Formula & Space group & Functional & Result \\
\hline
P1 Ti2 & #62 & r2SCAN meta-GGA & volume of the conventional unit cell 176.4 Å³; number of formula units Z 4 \\
Ba1 Mg1 O6 Pt2 & #12 & r2SCAN meta-GGA & volume of the conventional unit cell 301.2 Å³; number of formula units Z 2 \\
silicon diselenide & #122 & PET-MAD-S 1.6 (machine-learned potential) & volume of the conventional unit cell 313.8 Å³; number of formula units Z 4; volume per atom 26.15 Å³ \\
C$_{2}$H$_{2}$BClF$_{3}$N & #2 & HSE06+D3(BJ) & volume of the conventional unit cell 513.6 Å³; number of formula units Z 4 \\
Al1 Ga3 P1 Sb3 & #160 & DFT (PBEsol) & volume of the conventional unit cell (hexagonal axes) 638.1 Å³; number of formula units Z 3 \\
Rb2KUBr6 & C2/m & r²SCAN+U & volume of the conventional unit cell 817.4 Å³; number of atoms in the cell 20 \\
K3 O12 Rb1 Ta4 & #5 & DFT (PBEsol) & volume of the conventional unit cell 635.8 Å³; number of formula units Z 2 \\
Cr1 La1 Se3 & #62 & r²SCAN+rVV10 & volume of the conventional unit cell 448.0 Å³; number of atoms in the cell 20 \\